[r2SCAN+U] ZnCo(PO4)(OH) in P-1: field gradient Vzz (Zn) = 6.85 ×10²¹ V/m², field gradient's asymmetry (Zn) = 0.60, quadrupole coupling size (Zn) = 20.2 MHz, highest NQR line (Zn) = 5.71 MHz, field gradient Vzz (H) = 3.82 ×10²¹ V/m², field gradient's asymmetry (H) = 0.04
[DFT (r2SCAN)] TlSeO3 in P2_1/c: field gradient Vzz (Se) = -34.9 ×10²¹ V/m², field gradient's asymmetry (Se) = 0.05